Simulation summary

monoclinic magnesium cobalt nickel boride Mg3Co5Ni4B6 [P2]; r2SCAN; unit cell volume (18 atoms): 174.8 Å³
tetragonal Sr-Rh-Sn compound SrRhSn [P4/nmm]; LDA; volume of the conventional unit cell (Z = 2): 145.9 Å³; volume per atom: 24.32 Å³
TiMoS2Te2 [P3m1]; LDA; unit cell volume (6 atoms): 125.6 Å³
V2InC [P63/mmc]; r2SCAN; unit cell volume: 105.9 Å³; number of formula units Z: 2; volume per atom: 13.24 Å³